According to r2SCAN+rVV10, MnFeO3(OH) (space group C2/m) has a conventional cell volume of 235.8 Å³, a number of atoms in the cell of 28 and a volume per atom of 8.420 Å³. According to DFT-PBEsol, Y2Sc2InN5 (space group C2/m) has a conventional cell volume (Z = 2) of 254.9 Å³. According to WC, L12 Ni3Fe (space group Pm-3m) has a conventional cell volume of 42.92 Å³, a number of atoms in the cell of 4 and a volume per atom of 10.73 Å³. According to BEEF-vdW, Ag2ZnSiS2Se2 (space group Fmm2) has a conventional cell volume of 754.9 Å³, a number of formula units Z of 4 and a volume per atom of 23.59 Å³.